crystal	symmetry	theory	result
Sc₅CoZn₄	No. 123	r²SCAN	interband contribution to ε_2 at 0.5 eV 32; interband contribution to ε_2 at 0.75 eV 13; interband contribution to ε_2 at 1 eV 12; interband contribution to ε_2 at 1.25 eV 12; interband contribution to ε_2 at 1.5 eV 14; interband contribution to ε_2 at 2 eV 14
Rb₂Nd₂NpS₆	No. 12	r2SCAN+rVV10	m_e*[010] 1.9 m_0; effective mass of electrons along the crystallographic a axis 5.5 m_0